NaCaIrH6 (F-43m), holes by r2SCAN + SOC (remark: The holes are so heavy that they may hop rather than move in bands, which the calculation assumes) → thermopower at 900 K for a doping level of 1e+18 cm⁻³ 865 uV/K, thermopower at 900 K for a doping level of 1e+19 cm⁻³ 667 uV/K, thermopower at 900 K for a doping level of 1e+20 cm⁻³ 469 uV/K, thermopower at 900 K for a doping level of 1e+21 cm⁻³ 267 uV/K
Ba3V4O13 (C2/c), holes by r2SCAN + SOC (remark: The holes are so heavy that they may hop rather than move in bands, which the calculation assumes) → thermopower at 900 K for a doping level of 1e+18 cm⁻³ 794 uV/K, thermopower at 900 K for a doping level of 1e+19 cm⁻³ 596 uV/K, thermopower at 900 K for a doping level of 1e+20 cm⁻³ 397 uV/K, thermopower at 900 K for a doping level of 1e+21 cm⁻³ 194 uV/K
Sr2Ca2Bi2Se (I4/mmm), conduction electrons by HSE06 + SOC → thermopower at 900 K for a doping level of 1e+18 cm⁻³ -304 uV/K, thermopower at 900 K for a doping level of 1e+19 cm⁻³ -229 uV/K, thermopower at 900 K for a doping level of 1e+20 cm⁻³ -125 uV/K
Y2Ti2O7 (C2/m), holes by HSE06 + SOC → thermopower at 900 K for a doping level of 1e+18 cm⁻³ 825 uV/K, thermopower at 900 K for a doping level of 1e+19 cm⁻³ 626 uV/K, thermopower at 900 K for a doping level of 1e+20 cm⁻³ 429 uV/K, thermopower at 900 K for a doping level of 1e+21 cm⁻³ 238 uV/K
kieserite-type MgSeO4·H2O, holes by HSE06 + SOC → thermopower at 900 K for a doping level of 1e+18 cm⁻³ 824 uV/K, thermopower at 900 K for a doping level of 1e+19 cm⁻³ 626 uV/K, thermopower at 900 K for a doping level of 1e+20 cm⁻³ 428 uV/K, thermopower at 900 K for a doping level of 1e+21 cm⁻³ 236 uV/K
Ba2MgGe2O7 (P-42_1m), holes by HSE06 + SOC (remark: The holes are so heavy that they may hop rather than move in bands, which the calculation assumes) → thermopower at 900 K for a doping level of 1e+18 cm⁻³ 879 uV/K, thermopower at 900 K for a doping level of 1e+19 cm⁻³ 681 uV/K, thermopower at 900 K for a doping level of 1e+20 cm⁻³ 483 uV/K, thermopower at 900 K for a doping level of 1e+21 cm⁻³ 285 uV/K
Ca3MoO6 (P2_1/c), holes by HSE06 + SOC (remark: The holes are so heavy that they may hop rather than move in bands, which the calculation assumes) → thermopower at 900 K for a doping level of 1e+18 cm⁻³ 860 uV/K, thermopower at 900 K for a doping level of 1e+19 cm⁻³ 662 uV/K, thermopower at 900 K for a doping level of 1e+20 cm⁻³ 464 uV/K, thermopower at 900 K for a doping level of 1e+21 cm⁻³ 264 uV/K
ZnCrO4 (Cmcm), electrons by HSE06 + SOC → thermopower at 900 K for a doping level of 1e+18 cm⁻³ -794 uV/K, thermopower at 900 K for a doping level of 1e+19 cm⁻³ -596 uV/K, thermopower at 900 K for a doping level of 1e+20 cm⁻³ -398 uV/K, thermopower at 900 K for a doping level of 1e+21 cm⁻³ -210 uV/K
cubic Ca2Sn (Fm-3m), conduction electrons by HSE06 + SOC → thermopower at 900 K for a doping level of 1e+18 cm⁻³ -486 uV/K, thermopower at 900 K for a doping level of 1e+19 cm⁻³ -418 uV/K, thermopower at 900 K for a doping level of 1e+20 cm⁻³ -232 uV/K, thermopower at 900 K for a doping level of 1e+21 cm⁻³ -87 uV/K
Sr2NbO3N (Cmcm), holes by r2SCAN + SOC (remark: The undoped crystal's own electrons and holes change the coefficient by 10 μV/K or more up to 10¹⁸ per cm³ at 900 K, and the second set's often at heavier doping and lower temperature too. Those values hang on the gap, and on giving electrons and holes the same relaxation time. r2SCAN usually makes a gap too narrow. HSE06 gives these bands a gap of 1.52 eV) → thermopower at 900 K for a doping level of 1e+18 cm⁻³ 455 uV/K, thermopower at 900 K for a doping level of 1e+19 cm⁻³ 424 uV/K, thermopower at 900 K for a doping level of 1e+20 cm⁻³ 229 uV/K, thermopower at 900 K for a doping level of 1e+21 cm⁻³ 63 uV/K
Bi4Te3Se3 (R3m), holes by HSE06 + SOC → thermopower at 900 K for a doping level of 1e+20 cm⁻³ 186 uV/K, thermopower at 900 K for a doping level of 1e+21 cm⁻³ 93 uV/K
SnS (Cmcm), conduction electrons by r2SCAN + SOC (remark: The undoped crystal's own electrons and holes change the coefficient by 10 μV/K or more up to 10¹⁸ per cm³ at 900 K, and the second set's often at heavier doping and lower temperature too. Those values hang on the gap, and on giving electrons and holes the same relaxation time. r2SCAN usually makes a gap too narrow. HSE06 gives these bands a gap of 1.31 eV) → thermopower at 900 K for a doping level of 1e+18 cm⁻³ -498 uV/K, thermopower at 900 K for a doping level of 1e+19 cm⁻³ -405 uV/K, thermopower at 900 K for a doping level of 1e+20 cm⁻³ -217 uV/K, thermopower at 900 K for a doping level of 1e+21 cm⁻³ -87 uV/K